Computed values

Within SCAN, Rb2Li2TeSe (Imma) (remark: doubtful: it includes the strain energy of another functional's geometry) is found to have a formation energy of -1.29 eV/atom.